{"compound": "monoclinic Ho3 Pr1 S6", "space_group": "P2_1/m, no. 11", "method": "r²SCAN", "distance to the next valence band [eV]": 0.32}
{"compound": "rhombohedral Se6 Tl8 U1", "space_group": "R-3, no. 148", "method": "r2SCAN+rVV10", "energy above hull [meV/atom]": 27, "cohesive energy [eV/atom]": 3.39, "density [g/cm³]": 8.23, "formation energy with spin-orbit coupling [eV/atom]": -0.596}
{"compound": "tetragonal Ga1 Pt1(221)", "space_group": "P4/mmm, no. 123", "method": "r²SCAN", "remark": "perhaps lowered by a distortion", "surface energy [J/m²]": 0.51}
{"compound": "CdS2", "space_group": "Pnnm", "system": "(001) surface", "method": "r2SCAN+rVV10", "surface energy [J/m²]": 0.58}
{"compound": "trigonal O1 Ti6", "space_group": "P-31m, no. 162", "method": "r²SCAN", "shear modulus [GPa]": 70, "Young's modulus [GPa]": 181}
{"compound": "hexagonal K2 O3 Pd1", "space_group": "P6_3/mcm, no. 193", "method": "r²SCAN", "mean Bader basin volume (K) [Å³]": 16.9, "mean Bader basin volume (Pd) [Å³]": 12.3, "mean Bader basin volume (O) [Å³]": 13.8}
{"compound": "trigonal Br6 Cr1 K1 V1", "space_group": "P-31c, no. 163", "method": "r2SCAN+U+rVV10", "hole mass (in the ab plane) [m_e]": 26}
{"compound": "Nb3Mo2C", "space_group": "P21/m", "method": "r²SCAN", "volume [Å³ per atom]": 15.2}
{"compound": "orthorhombic Al2 As3 In2 N1", "space_group": "Cmmm, no. 65", "method": "PBEsol", "density of states within about 0.2 eV of the Fermi level [states/eV per atom]": 0.340}
{"compound": "Ti2Ni2Cu2InGa", "space_group": "P-4m2", "method": "r²SCAN", "reflectance (450 nm) [%]": 42, "reflectance (550 nm) [%]": 43, "reflectance (633 nm) [%]": 43, "reflectance (650 nm) [%]": 43}
{"compound": "monoclinic Fr2 O3 Th1", "space_group": "C2/m, no. 12", "method": "r²SCAN", "distance to the next valence band [eV]": 0.00}
{"compound": "tetragonal Ge", "space_group": "P4_2/mnm, no. 136", "method": "PBEsol", "remark": "without LO-TO splitting", "top optical phonon [cm⁻¹]": 288, "experiment": "Ge (diamond, Fd-3m): highest zone-centre phonon 300.6 cm⁻¹ (Raman)"}
{"compound": "ThFe2GaC", "space_group": "Cmcm", "method": "r²SCAN", "net moment [μB per atom]": 0.00}
{"compound": "monoclinic C2H8N5O3P", "space_group": "P2_1/c, no. 14", "method": "r2SCAN+rVV10", "energy of formation [eV per atom]": -0.63}
{"compound": "triclinic As2 Pt1 Si3", "space_group": "P1, no. 1", "system": "at a temperature of 600 K", "method": "r²SCAN", "lattice thermal conductivity [W/(m K)]": 11, "isotopically pure lattice thermal conductivity [W/(m K)]": 11, "lattice thermal conductivity in 100 nm grains [W/(m K)]": 5.4, "lattice thermal diffusivity [mm²/s]": 5.2, "isochoric heat capacity [MJ/(m³ K)]": 2.14, "heat capacity weighted anharmonic linewidth percent of frequency": 0.75}
{"compound": "tetragonal Au4 Ca2 Ga3 Sn1", "space_group": "P-4m2, no. 115", "method": "r²SCAN", "states at the Fermi level [per eV per atom]": 0.38}